Simulation summary

We ran r2SCAN+U on Na3VP3O9N (P213) and found that its energy separation between the spin-up and spin-down valence band maxima is 1.51 eV and its energy of the other spin channel's band edge above the conduction band minimum is 1.22 eV.

When CuInSe2 (110) with a TmIn3 (110) overlayer is calculated with r2SCAN+rVV10 with HSE06 band edges (remark: this method failed a lab check: a barrier's change between two metals on one substrate; 4f levels left out), the n-type barrier height is -0.15 eV and the p-type barrier height is 0.89 eV.

When AgAlP2O7 (P21/c) is calculated with DFT (r2SCAN), the shortest P–O bond length is 1.50 angstrom, the shortest Al–O bond length is 1.86 angstrom and the shortest Ag–O bond length is 2.38 angstrom.

When F on S's site in Cu2AlBS4 (I-4) (in the growth that favours it most) is calculated with r2SCAN with HSE06 band edges, the formation energy E_f of the defect with charge +1 for a Fermi level at the top of the valence band is 0.70 eV, the formation energy E_f of the defect with charge -1 for a Fermi level at the top of the valence band is 4.91 eV, the formation energy E_f of the defect with charge -2 for a Fermi level at the top of the valence band is 8.19 eV and the formation energy E_f of the defect with charge -3 for a Fermi level at the top of the valence band is 11.40 eV.

We ran r2SCAN+rVV10 with HSE06 band edges on Ca-site Li in MgCaSrSbAs (Cmc2_1, orthorhombic) and found that its (0/-1) defect level above the top of the valence band is 0.05 eV and its (0/-1) defect level below the bottom of the conduction band is 1.51 eV.

When GaZnNiSr (R3m, rhombohedral) (using the SrAgZnGa cell parameters) is calculated with DFT (r2SCAN), the mean distance to the closest neighbouring atom is 2.688 angstrom and the Ni-site bond length averaged over the 6 nearest neighbours is 2.605 angstrom.

When a BiHf4N2(0001) slab (R-3m, rhombohedral) is calculated with r2SCAN+rVV10, the E_surf is 0.20 J/m^2.

We ran MACE-MPA-0 (machine-learned potential) on TiInK2Cl6 (R-3, rhombohedral) and found that its stiffness matrix element C44 is 6.19 GPa, its highest zone-center phonon frequency of the computed cell is 245.2 cm^-1, its Poisson's ratio (Voigt–Reuss–Hill average) is 0.358, its isotropic aggregate VP is 3.234 km s⁻¹, its polycrystalline transverse sound velocity is 1.519 km s⁻¹ and its Debye characteristic temperature from elastic data is 162.6 K.